DFT results

hexagonal Au₂Nb [P6/mmm, no. 191] by r2SCAN meta-GGA (remark: metallic, and in good metals electrons carry most of the heat) => electronic thermal conductivity by Wiedemann Franz at 300 K (PBEsol + spin-orbit coupling) 53 W/(m K), bulk over shear modulus 2.82, longitudinal sound speed 4.30 km/s, transverse sound speed 2.11 km/s, mean sound speed 2.37 km/s, Debye temperature 273 K, minimum lattice thermal conductivity 0.71 W/(m K)